Computed values

BaLiSn in P63/mmc; HSEsol+SOC; DOS within ~0.2 eV of EF: 0.890 states/eV per atom
Pt3In in P6_3/mmc; r²SCAN+rVV10; DOS within ~0.2 eV of EF: 0.806 states/eV per atom
MgSc2Ir in P4/mmm, on the lattice of MgSc2Ni; HSE03+SOC; DOS within ~0.2 eV of EF: 0.537 states/eV per atom